DFT results

HfSi5C4Ge2 (P3m1) | MS1 | cell volume V 168.6 Å³ | number of formula units Z 1 | volume per atom 14.05 Å³
V5Rh6Ni (Immm, no. 71) | r²SCAN | conventional cell volume (Z = 2) 315.8 Å³
wurtzite GaP (P6_3mc, no. 186) | PBE+D4 | unit cell volume 80.08 Å³ | number of atoms in the cell 4 | volume per atom 20.02 Å³
TiCoAl2 (P4/mmm, no. 123) | GGA-PBEsol | volume of the conventional unit cell (4 atoms) 53.93 Å³
AgPO3 (C2/m, no. 12) | optB88-vdW | unit cell volume (20 atoms) 223.7 Å³
Ba3Si4 (Immm, no. 71) | r²SCAN | unit-cell volume 399.8 Å³ | number of formula units Z 2 | volume per atom 28.56 Å³
Nb3Co8Al (P3m1) | r²SCAN | unit cell volume 153.4 Å³ | number of atoms in the cell 12
K2ZrCl4Br2 (I4/m, no. 87) | GGA-PBEsol | unit-cell volume (18 atoms) 528.0 Å³
NiCd (Pnma, no. 62) | HSE06 | unit cell volume 120.2 Å³ | number of formula units Z 4
BaCa2AlO4F (I4/mcm) | HSE06 | conventional cell volume 483.2 Å³ | number of atoms in the cell 36
Ti2CuIn (P4/mmm) | HSE06 | unit-cell volume 67.08 Å³ | number of formula units Z 1
SrHg3 (P6_3/mmc, no. 194) | PET-OMat-S (machine-learned potential) | conventional cell volume 228.2 Å³ | number of formula units Z 2 | volume per atom 28.52 Å³
Nb4MnS8 (P63/mmc) | MACE-MPA-0 (machine-learned potential) (remark: not the ground state) | unit cell volume (Z = 2) 478.3 Å³
Cd4SnSe5 (I4/mmm, no. 139) | r²SCAN | unit cell volume 475.0 Å³ | number of atoms in the cell 20
CoPtRhCuAl8 (Cmmm, no. 65) | GGA-PBEsol | volume of the conventional unit cell 392.0 Å³ | number of atoms in the cell 24
Sc4Os2InAl (Pmmm, no. 47) | GGA-PBE | cell volume 151.1 Å³ | number of formula units Z 1
CuSnSb (P3m1, no. 156) | HSE06 (remark: doubtful: it relaxed to a cell whose proportions differ from the given one's by over 8%) | unit cell volume 71.49 Å³ | number of formula units Z 1
MgZn3C4N8 (R-3m, no. 166) | LDA | volume of the unit cell (hexagonal axes) 489.6 Å³ | number of formula units Z 3 | volume per atom 10.20 Å³
Sc2In3GaN6 (Cm, no. 8) | PET-MAD-S 1.6 (machine-learned potential) | volume of the conventional unit cell (24 atoms) 279.0 Å³
Mo4InGeC2 (P-6m2, no. 187) | LDA | unit cell volume (Z = 1) 107.9 Å³
CaLa2PtO (P4/mmm, no. 123) | r²SCAN | conventional cell volume (5 atoms) 114.7 Å³ | volume per atom 22.93 Å³
AgGaO2 (R3m, no. 160) | PET-OMAD-S (machine-learned potential) | cell volume (hexagonal axes, 12 atoms) 158.7 Å³
Ca2SBr2 (P6_3/mmc, no. 194) | r2SCAN+rVV10 | unit cell volume (Z = 2) 281.5 Å³ | volume per atom 28.15 Å³
Zn2AlNS2 (Cmc21) | r²SCAN | unit cell volume (Z = 4) 386.8 Å³ | volume per atom 16.12 Å³